Simulation summary

formula & symmetry & theory & unscreened plasma energy of free electrons [eV] & least unscreened plasma energy over polarisations [eV] & lowest plasmon [eV] & plasmonic quality −ε1/ε2 at 633 nm & sunlight absorbed by an opaque piece [%] & daylight through a 10 nm film [%] \\
\hline
intermetallic Sc3Au2In3 & P-62m & r2SCAN meta-GGA & 4.02 & 2.98 & 12.62 & 0.14 & 39 & 26 \\